First-principles data

Mg4VN4 (space group P-1, triclinic) was studied in DFT (r2SCAN), where its computed least direct gap equals 0.34 eV.
Within DFT (r2SCAN), W5Te2Se2S6 (space group P-6, hexagonal) is found to have a computed Kane energy of the transition across the least direct gap of 0.00 eV.
An O vacancy defect in Ca2HfO4 (space group Pbam, orthorhombic) (site 4g at 0.23 0.04 0) was studied in r2SCAN with HSE06 band edges (remark: further charges may be stable), where its unpaired electrons (charge +2) equals 0.00, its unpaired electrons (charge +1) equals 1 and its unpaired electrons (charge 0) equals 0.00.
Holes in Lu2TiO5 (space group Cmcm) was studied in r2SCAN+SOC, where its Seebeck coefficient at 900 K (doping 1e+18 per cm³) equals 770 μV/K, its Seebeck coefficient at 900 K (doping 1e+19 per cm³) equals 572 μV/K, its Seebeck coefficient at 900 K (doping 1e+20 per cm³) equals 374 μV/K and its Seebeck coefficient at 900 K (doping 1e+21 per cm³) equals 181 μV/K.
Au4In3Sn (space group Pmm2) was studied in DFT (r2SCAN), where its plasma frequency equals 6.69 eV, its rms Fermi velocity equals 11.1 ×10⁵ m/s, its resistivity times mean free path equals 12.7 ×10⁻¹⁶ Ω m², its lowest plasma frequency equals 5.76 eV, its highest plasma frequency equals 7.21 eV and its resistivity times mean free path along best axis equals 11.0 ×10⁻¹⁶ Ω m².
MgInGa2 (space group P4/mmm) was studied in DFT (r2SCAN), where its field gradient's asymmetry (Ga) equals 0.63, its quadrupole coupling size (Ga) equals 10.2 MHz and its highest NQR line (Ga) equals 5.44 MHz.
Within r2SCAN+U+rVV10, KNaCuBr4 (space group P21/m) is found to have a mean spins with what they induce (Cu) of 1 μB.
Within diffusion Monte Carlo on cohesion (with LDA's fixed nodes), Al2O3 (space group Pna21) is found to have a cohesive energy by diffusion Monte Carlo of 6.46 eV per atom. Experiment gives Al2O3 (phase not stated) a cohesive energy of 730 kcal/mol.
TiNi5Si (space group P4/mmm, tetragonal) was studied in DFT (r2SCAN), where its field gradient Vzz (Ti) equals 0.48 ×10²¹ V/m², its field gradient's asymmetry (Ti) equals 0.00, its quadrupole coupling size (Ti) equals 2.84 MHz, its highest NQR line (Ti) equals 0.609 MHz, its field gradient Vzz (Si) equals 1.15 ×10²¹ V/m² and its field gradient's asymmetry (Si) equals 0.00.
PrRhIn (space group P-62m) was studied in DFT (r2SCAN), where its reflectance (450 nm) equals 57 %, its reflectance (550 nm) equals 53 %, its reflectance (633 nm) equals 49 % and its reflectance (650 nm) equals 48 %.
Within DFT (r2SCAN), C14 Laves phase Li2Ca (space group P63/mmc, hexagonal) is found to have a shear modulus of 8.2 GPa, a Young's modulus of 21.0 GPa, a Poisson ratio of 0.28, a density of 1.05 g/cm³, a hydrostatic bulk modulus of 15.7 GPa and a universal anisotropy index of 0.04.
La3ZnIn (space group Cmcm, orthorhombic) was studied in DFT (r2SCAN), where its field gradient Vzz (Zn) equals -0.92 ×10²¹ V/m², its field gradient's asymmetry (Zn) equals 0.04, its quadrupole coupling size (Zn) equals 2.73 MHz, its highest NQR line (Zn) equals 0.818 MHz, its field gradient Vzz (In) equals -1.24 ×10²¹ V/m² and its field gradient's asymmetry (In) equals 0.20.
Within Boltzmann equation in r2SCAN+rVV10, BaBe2P2 (space group I4/mmm, tetragonal) is found to have a share of the lattice thermal conductivity that is tunnelling between modes at 300 K by the Boltzmann equation in r2SCAN of 2.00 %, a ratio of the best direction's lattice thermal conductivity to the worst's at 300 K by the Boltzmann equation in r2SCAN of 1.61, a lattice thermal conductivity in its worst direction at 300 K by the Boltzmann equation in r2SCAN of 6.33 W/(m K), a mean width of the phonons, as a share of their frequency, at 300 K by the Boltzmann equation in r2SCAN of 1.40 % and a mean lattice thermal conductivity in r2SCAN with dispersion forces at 300 K of 8.91 W/(m K).
Within DFT (r2SCAN), BaSr2Ag (space group Pnma, orthorhombic) is found to have a volume of 45.5 Å³/atom.
TlRhVCl6 (space group P312) was studied in r2SCAN+U+rVV10 shifted to the HSE06 gap, where its computed onset above band gap equals 0.18 eV, its onset of direct absorption at 10 per μm equals 1.92 eV, its direct absorption at 589 nm equals 15 per μm and its efficiency of an ideal solar cell 0.5 μm thick by direct absorption equals 16.5 %.
Within DFT (r2SCAN), TiTaW4 (space group Cmmm, orthorhombic) is found to have a mean Bader basin volume (Ti) of 9.7 Å³, a mean Bader basin volume (Ta) of 15.3 Å³ and a mean Bader basin volume (W) of 18.0 Å³.